Simulation summary

r2SCAN+SOC gives BaSr2Te3 (P-3m1) an undoped a-axis Seebeck coefficient at 900 K of -313 μV/K.
DFT (r2SCAN) predicts that FeB2 (Pmmn) has a modulus of rigidity of 170 GPa, an E-modulus of 424 GPa, a Poisson's coefficient ν of 0.25, a mass density of 5.65 g/cc, a modulus of hydrostatic compression of 275 GPa and a universal anisotropy index A^U of 0.71.
r2SCAN shifted to the HSE06 gap predicts that AgCoSe2 (R-3m) has a calculated energy difference ΔE (absorption onset minus band gap) of 1.44 eV, an absorption threshold for vertical transitions at α = 10 μm⁻¹ of 2.11 eV, a coefficient of direct absorption for 589 nm light of 9.5 per μm and a theoretical maximum power conversion efficiency of a 0.5 μm thick solar cell from direct absorption of 3.5 %.
DFT (r2SCAN) gives a dilute Hf solute in W (Pm-3n) (remark: it replaces W) an enthalpy of solution from the pure element of 0.21 eV and a ΔV on adding the solute of 3.8 Å³ per solute atom.
DFT (r2SCAN) predicts that Sc4PtCu2Al (R-3m) has an electric field gradient (EFG) Vzz at copper nuclei of 1.19 ×10²¹ V/m², an EFG asymmetry (Cu) of 0.00, an absolute value of eQV_zz/h at the copper nucleus of 6.36 MHz, a highest NQR transition frequency for Cu of 3.18 MHz, an electric field gradient (EFG) Vzz at aluminum nuclei of -0.82 ×10²¹ V/m² and an EFG asymmetry (Al) of 0.00.
DFT (r2SCAN) predicts that ZnInON (Pmc21) has an rms displacement u_rms of O along [100] at T = 298 K of 0.081 Å, an rms displacement of O along the b axis at 298 K of 0.084 Å, an O c-axis RMS displacement at 298 K of 0.082 Å, an rms displacement u_rms of N along [100] at T = 298 K of 0.080 Å, an rms displacement of N along the b axis at 298 K of 0.086 Å and a N c-axis RMS displacement at 298 K of 0.086 Å.
DFT (r2SCAN) predicts that non-crystalline Nb2O5-TiO2 (47.3 mol% TiO2, balance Nb2O5) (remark: a learned potential made the glass) has a DC dielectric constant of 26.571.
r2SCAN+rVV10 predicts that an AlInAs2 (112) (P-4m2) [zincblende (110)]/ZnSnAs2 (110) (I-42d) junction, lattice match 2 (remark: not checked against measurements) has a valence band step from ZnSnAs2 to AlInAs2 of -0.27 eV and a conduction band step from ZnSnAs2 to AlInAs2 of 0.58 eV.